{"formula": "ZnMg3Sc4", "sg": "P4/mmm", "xc": "r²SCAN", "unit cell volume (8 atoms) [Å³]": 176.2}
{"formula": "Ta10Mo2Ni7", "sg": "Cmmm", "xc": "r²SCAN", "unit cell volume [Å³]": 564.3, "number of atoms in the cell": 38}